Simulation summary

DFT-r2SCAN gives Ba2Nb2O7 (C2/m) a unit cell volume (22 atoms) of 449.1 Å³.
DFT-r2SCAN gives ErPt2Au (P4/mmm) a unit cell volume of 69.72 Å³, a number of atoms in the cell of 4 and a volume per atom of 17.43 Å³.
DFT-PBEsol gives Cu3PS4 (Pmn21) a unit cell volume of 268.1 Å³, a number of atoms in the cell of 16 and a volume per atom of 16.76 Å³.
PET-OMat-S (machine-learned potential) predicts that CsAcS2 (R-3m) has a unit cell volume (hexagonal axes) of 425.4 Å³ and a number of formula units Z of 3.
DFT (LDA) gives GePbTe$_{3}$ (P$\bar{3}$1m) a unit cell volume of 307.2 Å³ and a number of formula units Z of 2.
PBE+D3 predicts that Al$_{2}$GaInO$_{8}$Si (Cm) has a unit cell volume of 276.8 Å³ and a number of formula units Z of 2.
r2SCAN+U predicts that Ca$_{2}$CoF$_{8}$Sr (P2/m) has a unit cell volume (12 atoms) of 159.7 Å³.
r2SCAN+U+rVV10 gives C$_{8}$H$_{13}$BaCoNO$_{10}$ (P$\bar{1}$) a unit cell volume of 629.7 Å³ and a number of atoms in the cell of 68.